Simulation summary

C14H12B2O4 (P2_1/c, No. 14); r²SCAN+rVV10; EFG V_zz (B) 3.07 ×10²¹ V/m²; quadrupole asymmetry parameter for boron 0.44; magnitude of e²qQ/h at the B site 3.01 MHz; highest nuclear quadrupole resonance frequency of boron 1.55 MHz
PtCo5MoNb (P1, No. 1); PBEsol; computed band gap 0.00 eV
La2GeB2O8 (Pbcn, No. 60); r²SCAN; 5d-projected electron count per La site in the occupied bands 1.1; La 5d-band center vs. VBM (occupied states) -2.48 eV; 4f-projected electron count per La site in the occupied bands 0.2; La 4f-band center vs. VBM (occupied states) -1.52 eV; 4s-projected electron count per Ge site in the occupied bands 0.6; Ge 4s-band center vs. VBM (occupied states) -7.08 eV
Ag2SnSe3 (Cm), neutral Se interstitial, 36-atom cell, from the pure elements; PBEsol; defect formation enthalpy ΔH_f 0.78 eV